First-principles data

Within r²SCAN+U+rVV10, the ScNi2NaO6 (001) surface (space group Cc) (spin-unpolarized) is found to have a surface energy of 0.54 J/m².

Within r2SCAN, Au2ScYGe2 (space group P3m1) is found to have a volume of 19.8 Å³ per atom.

Ti2CaO5 (space group C2) was studied in r2SCAN, where its electron mass (along b) equals 0.70 m_e, its electron mass (along [101]) equals 1.4 m_e and its electron mass (at 20° from c) equals 3.3 m_e.

Os3BaCs2O12 (space group R-3m) was studied in HSE06, where its computed band gap with spin-orbit coupling equals 0.12 eV.

A Ge-on-Sb substitution in CsSbF6 (space group R-3) was studied in r²SCAN with HSE06 band edges (remark: further charges may be stable), where its zero phonon line (electron capture at charge 0) equals 3.54 eV, its relaxation energy (electron capture at charge 0) equals 2.51 eV, its mean phonon energy (electron capture at charge 0) equals 55 meV, its lower bound on the Huang Rhys factor (electron capture at charge 0) equals 45.5, its classical barrier to nonradiative capture (electron capture at charge 0) equals 0.11 eV and its emission peak if radiative (electron capture at charge 0) equals 1.03 eV.

Within r2SCAN, AgPtCa (space group Cmcm) is found to have an interband ε2 (0.5 eV) of 37, an interband ε2 (0.75 eV) of 24, an interband ε2 (1 eV) of 8.5, an interband ε2 (1.25 eV) of 8.3, an interband ε2 (1.5 eV) of 14 and an interband ε2 (2 eV) of 13.

Within r²SCAN with HSE06's shift, a-Ge21Se27Te52 (remark: a learned potential made the glass) is found to have a refractive index at 1550 nm of 3.891.

Within r2SCAN, Ga12NiLa2 (space group P4/nbm) is found to have a permittivity at 633 nm (ε1) of 2.0 and a permittivity at 633 nm (ε2) of 27.